DFT results

## BaAg6Ge2 (space group No. 123)
DFT (r2SCAN) results
Vzz(Ba): 2.62 ×10²¹ V/m²
EFG asymmetry parameter η at the Ba site: 0.00
abs(CQ) for Ba: 15.0 MHz
highest-frequency Ba NQR line: 7.49 MHz
Vzz(Ge): 8.78 ×10²¹ V/m²
EFG asymmetry parameter η at the Ge site: 0.00

## BaY2Si3O10 (space group No. 11), T = 300 K
DFT (r2SCAN) results
κL,a: 3.2 W/(m K)
lattice thermal conductivity along [010]: 2.6 W/(m K)
κL along c: 3.7 W/(m K)

## Ta6C3N (space group R3)
DFT (r2SCAN) results
enthalpy of formation: -0.76 eV atom⁻¹

## zinc tantalate (space group No. 150)
DFT (r2SCAN) results
largest linear electro-optic coefficient: 1.49 pm/V
largest EO figure of merit n³r: 17.5 pm/V
highest n³r normalized by the relative permittivity in the field direction: 0.69 pm/V

## (201)-oriented Ba2La2Se5 surface (space group No. 64), outermost layer La, subsurface BaSe2, from the bulk band edges
hybrid DFT (HSE06) results
VBM depth below vacuum: 4.46 eV

## Rb2MoOCl5 (space group No. 107)
r²SCAN+U+rVV10 shifted to the HSE06 gap results
static index of refraction (electronic only): 1.86
ion-clamped dielectric constant: 3.47
n at 589 nm: 1.93
birefringence in the long-wavelength limit: 0.036
birefringence (λ = 589 nm): 0.044
νd: 15

## Co3Ni2 (space group R-3m)
DFT (r2SCAN) results
bulk modulus K: 218 GPa

## gadolinium tantalate (space group No. 13), C atom occupying an O lattice site (4-fold site), 1/16 substitution
hybrid DFT (HSE06) results
calculated largest energy gap near the Fermi level: 3.332 eV
calculated energy gap between occupied and unoccupied states: 3.332 eV
total spin moment per cell: 28 μB
maximum site-projected spin moment: 6.941 μB

## Ba3CeV2O9 (space group No. 5)
r²SCAN+U results
m*_DOS (electrons): 12 mₑ
electron effective density of states (Nc) at 300 K: 9.8e+20 cm^-3
CB1–CB2 separation within the CBM spin channel: 0.00 eV
hole effective mass mh*: 15 mₑ
mh* (DOS): 12 mₑ
Nv at 300 K: 1.1e+21 cm^-3

## BaIBr (space group Pnma)
r²SCAN+rVV10 results
shear elastic modulus: 14 GPa
E: 37 GPa

## Pr2MoB2O9 (space group No. 2), H interstitial defect, in the growth limit that most favours this defect
r²SCAN with HSE06 band edges results
remark: further charges may be stable
formation energy at the VBM for charge state +1: -2.23 eV
formation energy at the VBM for charge state 0: 1.70 eV
formation energy at the VBM for charge state -1: 5.58 eV

## monoclinic hafnium oxide (space group No. 14), Ba atom occupying a Hf lattice site next to a F interstitial defect
PBE0 results
remark: Ba_Hf–F_i can rearrange into a lower defect; the host may rearrange around Ba_Hf(0); F_i can rearrange into a lower defect
pair binding energy (energy cost of separating the pair) for Ba_Hf⁰ + F_i¹⁻ -> (Ba_Hf-F_i)¹⁻: 1.83 eV

## Ta4NbMo5 (space group No. 123)
DFT (PBEsol) results
average volume per atom: 16.3 Å^3/atom

## Cs5CrCl8 (space group Cmmm)
r²SCAN+U+rVV10 results
5p-projected electron count per Cs site in the occupied bands: 6.0
normalized first moment of the occupied Cs 5p projected density of states about the VBM: -6.21 eV
3d-projected electron count per Cr site in the occupied bands: 4.4
normalized first moment of the occupied Cr 3d projected density of states about the VBM: -1.68 eV
3p-projected electron count per Cl site in the occupied bands: 5.7
normalized first moment of the occupied Cl 3p projected density of states about the VBM: -0.96 eV

## V2S (space group No. 129), nanosheet, 1 monolayer
DFT (LDA) results
energy of cleavage: 0.59 J m⁻²

## (010)-oriented GaAl4Sb5 surface (space group No. 44)
HSE06, as a correction to r²SCAN+rVV10 results
surface ionization potential from the HSE06 hybrid functional: 5.08 eV
E_vac − E_CBM (HSE06, most stable face): 3.49 eV

## Nd(HF)(BF4)2F (space group No. 11)
DFT (r2SCAN) results
highest longitudinal-optic (LO) polar mode frequency: 3339 cm^-1

## Pt6Zn5Ge (space group No. 71)
DFT (r2SCAN) results
reflectance at a wavelength of 450 nm: 45 %
reflectance at a wavelength of 550 nm: 54 %
reflectance at a wavelength of 633 nm: 62 %
reflectance at a wavelength of 650 nm: 64 %

## Li11Cr3Ti4O18 (space group No. 12)
r²SCAN+U results
density ρ: 3.72 g cm⁻³
decomposition energy ΔEd (compound minus competing phases): 17 meV per atom

## CuPd3O8 (space group No. 12)
r²SCAN+rVV10 results
total magnetic moment per atom: 0.00 μ_B/atom

## Ca4Mg3Zn (space group No. 123)
DFT (r2SCAN) results
3d-projected electron count per Zn site in the occupied bands: 10
normalized first moment of the occupied Zn 3d projected density of states about EF: -7.12 eV

## ScPd4Zn5 (space group No. 123)
DFT (r2SCAN) results
nearest-neighbour Pd–Zn distance: 2.60 Å
nearest-neighbour Sc–Zn distance: 2.87 Å

## Ti3MoAl2 (space group P-3m1)
DFT (r2SCAN) results
enthalpy of formation: -0.43 eV atom⁻¹

## TlFeI3 (space group No. 62)
r²SCAN+U+rVV10 results
electron effective mass along the b axis: 2.2 mₑ
me* along a: 5.0 mₑ
electron effective mass along c: 8.4 mₑ